[r²SCAN] Zr₃CoCu₂ in Cmmm: bulk modulus = 125 GPa
[PBEsol] HfAuCuIn in F-43m: bulk modulus = 143 GPa
[PET-MAD-S 1.6+D3(BJ) (machine-learned potential)] In₃GaAl₂As₆ in P3m1: bulk modulus = 63 GPa
[PET-OMat-S (machine-learned potential)] InGa3TiSb5 in R3m: bulk modulus = 41 GPa
[PET-OMat-S (machine-learned potential)] Co₃Ni₇ in C2/m: bulk modulus = 191 GPa
[r²SCAN] Sm₂Nb₂O₇ in Fd3̄m: bulk modulus = 191 GPa
[r²SCAN] Ti4GeN2 in Cmcm: bulk modulus = 201 GPa
[r2SCAN+rVV10] Nd5B4C4S5 in Cmce: bulk modulus = 118 GPa